When Y3MgAlS7 [P63] (at 600 K) is calculated with r²SCAN, the κL ∥ a (within one 100 nm grain) is 0.84 W/(m·K), the lattice contribution to the thermal conductivity along b within one grain of size 100 nm is 0.84 W/(m·K) and the lattice thermal conductivity along the c axis within a single 100 nm grain is 1.3 W/(m·K).
When MnSr6N5 [P63/mcm] (calculated at 300 K) is calculated with r²SCAN, the κL ∥ a (within one 100 nm grain) is 1.8 W/(m·K), the lattice contribution to the thermal conductivity along b within one grain of size 100 nm is 1.8 W/(m·K) and the lattice thermal conductivity along the c axis within a single 100 nm grain is 2.1 W/(m·K).